Computed values

* Na$_3$PaPu$_2$S$_6$ (sodium protactinium plutonium sulfide) [C2/m]: DFT-r2SCAN E above hull 8 meV atom⁻¹, cohesive energy E$_c$ 4.70 eV per atom, D(E$_F$) 0.59 per eV per atom, γ$_{bare}$ 16.6 mJ/(mol K²), ρ$_{calc}$ 5.68 g cm⁻³, heat of formation with spin-orbit effects included -1.860 eV per atom
* La$_{11}$V$_4$O$_{26}$ (lanthanum vanadium oxide) [P$\bar{1}$]: DFT-r2SCAN E above hull 0.0 meV atom⁻¹, cohesive energy E$_c$ 6.77 eV per atom, D(E$_F$) 0.22 per eV per atom, γ$_{bare}$ 21.7 mJ/(mol K²), ρ$_{calc}$ 5.43 g cm⁻³
* SrBi4Cu3O12 [Im-3]: r2SCAN+U E above hull 76 meV atom⁻¹, D(E$_F$) 0.13 per eV per atom, γ$_{bare}$ 6.0 mJ/(mol K²), ρ$_{calc}$ 8.13 g cm⁻³, heat of formation with spin-orbit effects included -1.148 eV per atom
* Hf$_4$SnGeN$_2$ [P$\bar{6}$m2]: DFT-r2SCAN E above hull 127 meV atom⁻¹, cohesive energy E$_c$ 6.41 eV per atom, D(E$_F$) 0.36 per eV per atom, γ$_{bare}$ 6.88 mJ/(mol K²), ρ$_{calc}$ 12.19 g cm⁻³, heat of formation with spin-orbit effects included -1.134 eV per atom
* Ti$_5$VSe$_{10}$ (titanium vanadium selenide) [P$\bar{1}$]: DFT-r2SCAN E above hull 2 meV atom⁻¹, cohesive energy E$_c$ 4.64 eV per atom, D(E$_F$) 0.32 per eV per atom, γ$_{bare}$ 12.0 mJ/(mol K²), ρ$_{calc}$ 5.23 g cm⁻³
* V-Mn-Ga compound V$_6$MnGa$_5$ [Cmmm]: DFT-r2SCAN E above hull 12 meV atom⁻¹, cohesive energy E$_c$ 4.08 eV per atom, D(E$_F$) 0.35 per eV per atom, γ$_{bare}$ 9.8 mJ/(mol K²), ρ$_{calc}$ 6.96 g cm⁻³
* BaGeP [Pmma]: r2SCAN+rVV10 E above hull 123 meV atom⁻¹, cohesive energy E$_c$ 4.05 eV per atom, D(E$_F$) 0.35 per eV per atom, γ$_{bare}$ 2.46 mJ/(mol K²), ρ$_{calc}$ 4.74 g cm⁻³
* Sc2IrAl8 [P4/mmm]: DFT-r2SCAN E above hull 7 meV atom⁻¹, cohesive energy E$_c$ 4.60 eV per atom, D(E$_F$) 0.30 per eV per atom, γ$_{bare}$ 7.7 mJ/(mol K²), ρ$_{calc}$ 4.40 g cm⁻³, heat of formation with spin-orbit effects included -0.607 eV per atom
* Ti-Au-Bi compound Ti$_6$AuBi$_2$ [P$\bar{6}$2m]: DFT-r2SCAN E above hull 98 meV atom⁻¹, cohesive energy E$_c$ 4.23 eV per atom, D(E$_F$) 0.83 per eV per atom, γ$_{bare}$ 17.55 mJ/(mol K²), ρ$_{calc}$ 8.63 g cm⁻³, heat of formation with spin-orbit effects included -0.211 eV per atom
* Pt2AuZn3 [P4/mmm]: DFT-r2SCAN E above hull 8 meV atom⁻¹, cohesive energy E$_c$ 3.69 eV per atom, D(E$_F$) 0.25 per eV per atom, γ$_{bare}$ 3.54 mJ/(mol K²), ρ$_{calc}$ 14.78 g cm⁻³, heat of formation with spin-orbit effects included -0.472 eV per atom
* La$_3$PdGe$_2$ (lanthanum palladium germanide) [Pnma]: DFT-r2SCAN E above hull 7 meV atom⁻¹, cohesive energy E$_c$ 4.90 eV per atom, D(E$_F$) 0.37 per eV per atom, γ$_{bare}$ 5.22 mJ/(mol K²), ρ$_{calc}$ 6.73 g cm⁻³
* YNiSn4 [Cmmm]: DFT-r2SCAN E above hull 55 meV atom⁻¹, cohesive energy E$_c$ 3.98 eV per atom, D(E$_F$) 0.37 per eV per atom, γ$_{bare}$ 5.16 mJ/(mol K²), ρ$_{calc}$ 7.41 g cm⁻³, heat of formation with spin-orbit effects included -0.346 eV per atom